Computed values

Ba<sub>3</sub>CrN<sub>3</sub> [Cmcm, orthorhombic] by r2SCAN → ρλ along the worst axis 75.1 ×10⁻¹⁶ Ω m²
Sr<sub>4</sub>Bi<sub>2</sub>Sb [I-42d, tetragonal] by r²SCAN+rVV10 → ρλ along the worst axis 45.0 ×10⁻¹⁶ Ω m²
TaWSi [Pnma, orthorhombic] by r2SCAN → ρλ along the worst axis 17.0 ×10⁻¹⁶ Ω m²
PrPt<sub>5</sub> [P6/mmm, hexagonal] by r2SCAN → ρλ along the worst axis 14.3 ×10⁻¹⁶ Ω m²
Pr<sub>5</sub>B<sub>2</sub>C<sub>5</sub> [P4/ncc, tetragonal] by r2SCAN → ρλ along the worst axis 53.3 ×10⁻¹⁶ Ω m²
MgPd<sub>8</sub>Sn<sub>2</sub> [Immm, orthorhombic] by r2SCAN → ρλ along the worst axis 17.1 ×10⁻¹⁶ Ω m²
BiInSn2Te4 [I-4m2] by r²SCAN+rVV10 → ρλ along the worst axis 57.1 ×10⁻¹⁶ Ω m²
Nb<sub>6</sub>WRh [I4/mmm, tetragonal] by r2SCAN → ρλ along the worst axis 16.3 ×10⁻¹⁶ Ω m²
Mg<sub>8</sub>Pd<sub>2</sub>Pt [C2/m, monoclinic] by r2SCAN → ρλ along the worst axis 16.7 ×10⁻¹⁶ Ω m²
Y<sub>3</sub>Co<sub>4</sub>B<sub>4</sub>N<sub>3</sub> [I4/mmm, tetragonal] by r2SCAN → ρλ along the worst axis 83.7 ×10⁻¹⁶ Ω m²
ScCo<sub>2</sub>GaC [Cmcm, orthorhombic] by r2SCAN → ρλ along the worst axis 17.5 ×10⁻¹⁶ Ω m²
CaPdPt<sub>2</sub>B [P4/mmm, tetragonal] by r2SCAN → ρλ along the worst axis 17.5 ×10⁻¹⁶ Ω m²
CaRu2GeP [I4mm] by r2SCAN → ρλ along the worst axis 17.1 ×10⁻¹⁶ Ω m²
Hf<sub>2</sub>Zr<sub>3</sub>In [Pmc2<sub>1</sub>, orthorhombic] by r2SCAN → ρλ along the worst axis 29.9 ×10⁻¹⁶ Ω m²
Ti<sub>6</sub>NbPt<sub>5</sub> [P2/m, monoclinic] by r2SCAN → ρλ along the worst axis 31.3 ×10⁻¹⁶ Ω m²
Ca3PdZn [P21/m] by r2SCAN → ρλ along the worst axis 27.7 ×10⁻¹⁶ Ω m²